Calculated properties

- YFeCo₃B (#191): DFT-PBE conventional cell volume 149.9 Å³, number of atoms in the cell 12
- Ca₃La₂Sn₃ (#193): r²SCAN+rVV10 conventional cell volume (Z = 2) 541.0 Å³
- LiGdCu₂F₈ (#97): r²SCAN+U conventional cell volume (24 atoms) 286.3 Å³
- Ba₃CaTe₄ (#65): PET-MAD-S 1.6+D3(BJ) (machine-learned potential) conventional cell volume 641.3 Å³, number of formula units Z 2